chalcopyrite BeSiN2, electrons / r²SCAN + SOC / largest ratio of power factor to scattering time at 300 K with a thermopower of at least 100 μV/K in magnitude 6.9 ×10¹⁰ W/(m K² s)
LaScO2S (P4mm, no. 99), holes / HSE06 + SOC / largest ratio of power factor to scattering time at 300 K 8.6 ×10¹⁰ W/(m K² s) / largest ratio of power factor to scattering time at 600 K 26 ×10¹⁰ W/(m K² s) / largest ratio of power factor to scattering time at 900 K 43 ×10¹⁰ W/(m K² s)
K2Al2O3F2 (C2/m, no. 12), electrons / r²SCAN + SOC / largest ratio of power factor to scattering time at 300 K 3.0 ×10¹⁰ W/(m K² s) / largest ratio of power factor to scattering time at 600 K 8.2 ×10¹⁰ W/(m K² s) / largest ratio of power factor to scattering time at 900 K 15 ×10¹⁰ W/(m K² s)
ramsdellite TiO2 (Pnma), holes / r²SCAN + SOC / largest ratio of power factor to scattering time at 300 K 11 ×10¹⁰ W/(m K² s) / largest ratio of power factor to scattering time at 600 K 30 ×10¹⁰ W/(m K² s) / largest ratio of power factor to scattering time at 900 K 46 ×10¹⁰ W/(m K² s)
BaAgInSe3 (P21/m), electrons / r²SCAN + SOC (remark: The undoped crystal's own electrons and holes change the coefficient by 10 μV/K or more up to 10¹⁸ per cm³ at 900 K, and the second set's often at heavier doping and lower temperature too. Those values hang on the gap, and on giving electrons and holes the same relaxation time. r2SCAN usually makes a gap too narrow. HSE06 gives these bands a gap of 1.30 eV) / largest ratio of power factor to scattering time at 300 K 4.5 ×10¹⁰ W/(m K² s) / largest ratio of power factor to scattering time at 600 K 15 ×10¹⁰ W/(m K² s) / largest ratio of power factor to scattering time at 900 K 26 ×10¹⁰ W/(m K² s)
Ba2Ca2P2S (I4/mmm, no. 139), holes / HSE06 + SOC / largest ratio of power factor to scattering time at 300 K 11 ×10¹⁰ W/(m K² s) / largest ratio of power factor to scattering time at 600 K 22 ×10¹⁰ W/(m K² s)
Cu2HgSiSe4 (Pmn21), holes / HSE06 + SOC / largest ratio of power factor to scattering time at 300 K with a thermopower of at least 100 μV/K in magnitude 7.0 ×10¹⁰ W/(m K² s)
ZnAlBS4 (I-4), electrons / r²SCAN + SOC / largest ratio of power factor to scattering time at 300 K with a thermopower of at least 100 μV/K in magnitude 9.2 ×10¹⁰ W/(m K² s)
Na3VO3S (R3c), electrons / r²SCAN + SOC (remark: The electrons are so heavy that they may hop rather than move in bands, which the calculation assumes) / largest ratio of power factor to scattering time at 300 K 12 ×10¹⁰ W/(m K² s) / largest ratio of power factor to scattering time at 600 K 12 ×10¹⁰ W/(m K² s) / largest ratio of power factor to scattering time at 900 K 10 ×10¹⁰ W/(m K² s)
ZnO (P3m1, no. 156), electrons / r²SCAN + SOC / largest ratio of power factor to scattering time at 300 K 1.7 ×10¹⁰ W/(m K² s) / largest ratio of power factor to scattering time at 600 K 4.7 ×10¹⁰ W/(m K² s) / largest ratio of power factor to scattering time at 900 K 8.9 ×10¹⁰ W/(m K² s)
Sr7Zr(BO3)6 (R-3), holes / r²SCAN + SOC (remark: The holes are so heavy that they may hop rather than move in bands, which the calculation assumes) / largest ratio of power factor to scattering time at 300 K 7.3 ×10¹⁰ W/(m K² s) / largest ratio of power factor to scattering time at 600 K 7.9 ×10¹⁰ W/(m K² s) / largest ratio of power factor to scattering time at 900 K 7.7 ×10¹⁰ W/(m K² s)
SrCaMgAs2 (Cmc2_1, no. 36), electrons / r²SCAN + SOC / largest ratio of power factor to scattering time at 300 K 3.8 ×10¹⁰ W/(m K² s) / largest ratio of power factor to scattering time at 600 K 12 ×10¹⁰ W/(m K² s) / largest ratio of power factor to scattering time at 900 K 23 ×10¹⁰ W/(m K² s)
Cu2ZnGeSe2S2 (Fmm2, no. 42), electrons / HSE06 + SOC / largest ratio of power factor to scattering time at 300 K 3.9 ×10¹⁰ W/(m K² s) / largest ratio of power factor to scattering time at 600 K 13 ×10¹⁰ W/(m K² s) / largest ratio of power factor to scattering time at 900 K 25 ×10¹⁰ W/(m K² s)
BaCdAsF (P4/nmm), holes / HSE06 + SOC / largest ratio of power factor to scattering time at 300 K 8.3 ×10¹⁰ W/(m K² s) / largest ratio of power factor to scattering time at 600 K 25 ×10¹⁰ W/(m K² s) / largest ratio of power factor to scattering time at 900 K 42 ×10¹⁰ W/(m K² s)
Al2SiS (I-42d, no. 122), electrons / r²SCAN + SOC / largest ratio of power factor to scattering time at 300 K 5.1 ×10¹⁰ W/(m K² s) / largest ratio of power factor to scattering time at 600 K 18 ×10¹⁰ W/(m K² s) / largest ratio of power factor to scattering time at 900 K 35 ×10¹⁰ W/(m K² s)
Sr2P4O12·6H2O (P-1, no. 2), electrons / HSE06 + SOC / largest ratio of power factor to scattering time at 300 K 3.0 ×10¹⁰ W/(m K² s) / largest ratio of power factor to scattering time at 600 K 8.3 ×10¹⁰ W/(m K² s) / largest ratio of power factor to scattering time at 900 K 15 ×10¹⁰ W/(m K² s)
Ag2Ga2SeS3 (C2, no. 5), holes / r²SCAN + SOC / largest ratio of power factor to scattering time at 300 K with a thermopower of at least 100 μV/K in magnitude 16 ×10¹⁰ W/(m K² s)
ZnBe2Se3 (Cc, no. 9), electrons / HSE06 + SOC / largest ratio of power factor to scattering time at 300 K 7.7 ×10¹⁰ W/(m K² s) / largest ratio of power factor to scattering time at 600 K 24 ×10¹⁰ W/(m K² s) / largest ratio of power factor to scattering time at 900 K 42 ×10¹⁰ W/(m K² s)
MgGe2O5 (P-1, no. 2), electrons / HSE06 + SOC / largest ratio of power factor to scattering time at 300 K 2.4 ×10¹⁰ W/(m K² s) / largest ratio of power factor to scattering time at 600 K 6.7 ×10¹⁰ W/(m K² s) / largest ratio of power factor to scattering time at 900 K 12 ×10¹⁰ W/(m K² s)
Sc4GeTe4 (C2/m, no. 12), electrons / HSE06 + SOC / largest ratio of power factor to scattering time at 300 K 4.0 ×10¹⁰ W/(m K² s) / largest ratio of power factor to scattering time at 600 K 14 ×10¹⁰ W/(m K² s) / largest ratio of power factor to scattering time at 900 K 25 ×10¹⁰ W/(m K² s)
Pb2Bi2Se5 (P-3m1, no. 164), electrons / r²SCAN + SOC (remark: The undoped crystal's own electrons and holes change the coefficient by 10 μV/K or more up to 10¹⁹ per cm³ at 600 K and up to 10¹⁹ at 900 K, and the second set's often at heavier doping and lower temperature too. Those values, of which some even have their sign reversed, hang on the gap, and on giving electrons and holes the same relaxation time. r2SCAN usually makes a gap too narrow. HSE06 gives these bands a gap of 0.30 eV) / largest ratio of power factor to scattering time at 600 K with a thermopower of at least 100 μV/K in magnitude 3.9 ×10¹⁰ W/(m K² s)
Sr3Al2Ge4 (C2/m), electrons / HSE06 + SOC / largest ratio of power factor to scattering time at 900 K with a thermopower of at least 100 μV/K in magnitude 58 ×10¹⁰ W/(m K² s)
CoAs2 (Pnnm), electrons / HSE06 + SOC / largest ratio of power factor to scattering time at 300 K 0.26 ×10¹⁰ W/(m K² s) / largest ratio of power factor to scattering time at 600 K 0.93 ×10¹⁰ W/(m K² s) / largest ratio of power factor to scattering time at 900 K 2.2 ×10¹⁰ W/(m K² s)
rock-salt BaS, holes / HSE06 + SOC / largest ratio of power factor to scattering time at 300 K 36 ×10¹⁰ W/(m K² s) / largest ratio of power factor to scattering time at 600 K 92 ×10¹⁰ W/(m K² s) / largest ratio of power factor to scattering time at 900 K 140 ×10¹⁰ W/(m K² s)
HP-KB3O5 (C2/c, no. 15), electrons / r²SCAN + SOC / largest ratio of power factor to scattering time at 300 K 3.3 ×10¹⁰ W/(m K² s) / largest ratio of power factor to scattering time at 600 K 9.2 ×10¹⁰ W/(m K² s) / largest ratio of power factor to scattering time at 900 K 16 ×10¹⁰ W/(m K² s)
MgInGaTe4 (I-4, no. 82), electrons / r²SCAN + SOC / largest ratio of power factor to scattering time at 300 K 11 ×10¹⁰ W/(m K² s) / largest ratio of power factor to scattering time at 600 K 37 ×10¹⁰ W/(m K² s) / largest ratio of power factor to scattering time at 900 K 62 ×10¹⁰ W/(m K² s)
SrZrV2O8 (P-3m1, no. 164), electrons / HSE06 + SOC / largest ratio of power factor to scattering time at 300 K 10 ×10¹⁰ W/(m K² s) / largest ratio of power factor to scattering time at 600 K 25 ×10¹⁰ W/(m K² s) / largest ratio of power factor to scattering time at 900 K 36 ×10¹⁰ W/(m K² s)
Lu(SeO3)F (P21/m), holes / r²SCAN + SOC / largest ratio of power factor to scattering time at 300 K 15 ×10¹⁰ W/(m K² s) / largest ratio of power factor to scattering time at 600 K 31 ×10¹⁰ W/(m K² s) / largest ratio of power factor to scattering time at 900 K 39 ×10¹⁰ W/(m K² s)
BiTe2 (C2/m), holes / HSE06 + SOC / largest ratio of power factor to scattering time at 300 K 10 ×10¹⁰ W/(m K² s) / largest ratio of power factor to scattering time at 600 K 31 ×10¹⁰ W/(m K² s) / largest ratio of power factor to scattering time at 900 K 47 ×10¹⁰ W/(m K² s)
InSbTe3 (P2_1/m, no. 11), holes / r²SCAN + SOC (remark: The undoped crystal's own electrons and holes change the coefficient by 10 μV/K or more up to 10²⁰ per cm³ at 300 K, up to 10²¹ at 600 K and up to 10²¹ at 900 K, and the second set's often at heavier doping and lower temperature too. Those values, of which some even have their sign reversed, hang on the overlap, and on giving electrons and holes the same relaxation time. r2SCAN can close a real gap. HSE06 gives these bands no gap) / largest ratio of power factor to scattering time at 300 K 9.2 ×10¹⁰ W/(m K² s) / largest ratio of power factor to scattering time at 600 K 16 ×10¹⁰ W/(m K² s) / largest ratio of power factor to scattering time at 900 K 16 ×10¹⁰ W/(m K² s)
In2TeS4 (I4/m, no. 87), holes / r²SCAN + SOC / largest ratio of power factor to scattering time at 300 K 23 ×10¹⁰ W/(m K² s) / largest ratio of power factor to scattering time at 600 K 28 ×10¹⁰ W/(m K² s) / largest ratio of power factor to scattering time at 900 K 25 ×10¹⁰ W/(m K² s)
hydrophilite (CaCl2), electrons / HSE06 + SOC / largest ratio of power factor to scattering time at 300 K 8.8 ×10¹⁰ W/(m K² s) / largest ratio of power factor to scattering time at 600 K 31 ×10¹⁰ W/(m K² s) / largest ratio of power factor to scattering time at 900 K 55 ×10¹⁰ W/(m K² s)